First-principles data

According to PBEsol, trigonal lanthanum silver antimonide (LaAg3Sb2) (P-3m1) has a volume of the conventional unit cell (Z = 1) of 136.3 Å³. At the HSE06 level, HgBe2Se3 (Cc) shows a volume of the conventional unit cell (24 atoms) of 489.8 Å³ and a volume per atom of 20.41 Å³. At the r2SCAN+rVV10 level, Heusler MgPd2Sb shows a volume of the conventional unit cell (16 atoms) of 269.9 Å³ and a volume per atom of 16.87 Å³. According to PBEsol, orthorhombic beryllium zinc telluride (BeZnTe2) (Pna2_1) has a volume of the conventional unit cell (Z = 4) of 395.5 Å³. At the r2SCAN level, monoclinic potassium titanium technetium sulfide (KTiTcS3) (P2_1/m) shows a volume of the conventional unit cell of 251.9 Å³, a number of formula units Z of 2 and a volume per atom of 20.99 Å³. At the RPBE level, InAlAsBi (Pmm2) shows a volume of the conventional unit cell of 129.8 Å³, a number of atoms in the cell of 4 and a volume per atom of 32.45 Å³. At the r2SCAN level, orthorhombic lanthanum silver antimonide (La6Ag5Sb) (Immm) shows a volume of the conventional unit cell (24 atoms) of 680.2 Å³ and a volume per atom of 28.34 Å³. According to SevenNet-0 (machine-learned potential), trigonal manganese vanadium antimonide (MnVSb2) (P-3m1) has a volume of the conventional unit cell (Z = 1) of 81.54 Å³. At the r2SCAN+rVV10 level, KClF2 (I4/mcm) shows a volume of the conventional unit cell (Z = 4) of 294.4 Å³ and a volume per atom of 18.40 Å³. According to r2SCAN, orthorhombic palladium platinum antimonide (Pd2Pt5Sb) (Pbam) has a volume of the conventional unit cell (Z = 2) of 252.0 Å³. At the r2SCAN level, orthorhombic Sm5CuBi3 intermetallic (Pnma) shows a volume of the conventional unit cell (Z = 4) of 1068 Å³. At the PBE level, trigonal Cd1 S1 Se1 Zn1 (P3m1) shows a volume of the conventional unit cell (8 atoms) of 200.6 Å³. According to PBE+D3(BJ), Mo3VS8 (Imm2) has a volume of the conventional unit cell (Z = 2) of 407.6 Å³. At the r2SCAN+rVV10 level, tetragonal Cu3 P1 S4 (I-42m) shows a volume of the conventional unit cell (Z = 4) of 542.1 Å³. According to PBE, tetragonal PtBi2 intermetallic (I4/mmm) has a volume of the conventional unit cell (Z = 2) of 154.6 Å³ and a volume per atom of 25.76 Å³. At the r2SCAN level, monoclinic cesium silver fluoride (Cs2AgF3) (C2/c) shows a volume of the conventional unit cell (24 atoms) of 589.4 Å³. According to PBE, tetragonal Sc2Co intermetallic (I4/mcm) has a volume of the conventional unit cell of 223.7 Å³ and a number of formula units Z of 4. At the r2SCAN level, Mn3Si (Fm-3m) (remark: doubtful) shows a volume of the conventional unit cell of 172.6 Å³ and a number of atoms in the cell of 16. According to SOGGA11, BaHfP2O8 (P-3m1) has a volume of the conventional unit cell of 201.7 Å³ and a number of formula units Z of 1. At the r2SCAN+rVV10 level, orthorhombic As2 Cs1 Na1 Si1 (Cmme) shows a volume of the conventional unit cell of 583.8 Å³ and a number of formula units Z of 4. According to r2SCAN+D3(BJ), monoclinic Hf1 S2 Se2 Ti1 (P2/m) has a volume of the conventional unit cell of 133.4 Å³ and a number of formula units Z of 1. At the PBEsol level, hexagonal Mg3Ni2PdGa3 intermetallic (P-6) shows a volume of the conventional unit cell (9 atoms) of 133.7 Å³. At the HISS level, rhombohedral cadmium zinc tin oxide (CdZnSn2O6) (R3) shows a volume of the conventional unit cell (hexagonal axes) of 358.0 Å³, a number of atoms in the cell of 30 and a volume per atom of 11.93 Å³. At the r2SCAN level, B2 MnRh shows a volume of the conventional unit cell (2 atoms) of 27.74 Å³. According to r2SCAN, TiCoB3 (Cmcm) has a volume of the conventional unit cell (Z = 4) of 163.3 Å³ and a volume per atom of 8.163 Å³. At the r2SCAN+D4 level, GeSb4Te4 (P-3m1) shows a volume of the conventional unit cell of 279.7 Å³, a number of atoms in the cell of 9 and a volume per atom of 31.08 Å³. According to PET-OMat-S (machine-learned potential), tetragonal thorium bismuth telluride (ThBiTe) (P4/nmm) has a volume of the conventional unit cell (Z = 2) of 189.2 Å³ and a volume per atom of 31.53 Å³. At the MACE-MPA-0+D3(BJ) (machine-learned potential) level, tetragonal Bi1 O1 P1 S2 (P4/nmm) shows a volume of the conventional unit cell (10 atoms) of 180.4 Å³. At the r2SCAN+rVV10 level, monoclinic rubidium bismuth oxide (RbBiO2) (C2/c) shows a volume of the conventional unit cell (16 atoms) of 327.7 Å³ and a volume per atom of 20.48 Å³. According to PBE, orthorhombic Br1 Cu1 Hg1 S1 (Pmma) has a volume of the conventional unit cell (Z = 4) of 400.5 Å³. According to SCAN, β-SrCN2 (R-3m) has a volume of the conventional unit cell (hexagonal axes, 12 atoms) of 203.3 Å³ and a volume per atom of 16.94 Å³. At the PBEsol level, Cd3S2Se (Imm2) shows a volume of the conventional unit cell (12 atoms) of 308.2 Å³ and a volume per atom of 25.68 Å³.